First-principles data

HSE06 gives Ca4CdCuO6 in C2/m an isotropic shear modulus μ (Hill approximation) of 47.83 GPa, an aggregate Young's modulus Y (VRH) of 125.3 GPa, a highest phonon frequency at q = 0 for the cell used in the calculation of 716.6 cm^-1, a largest on-site spin moment of 0.661 μB, a Voigt-Reuss-Hill Poisson ratio ν_VRH of 0.310 and a longitudinal acoustic velocity (polycrystalline average) of 6.233 km/s.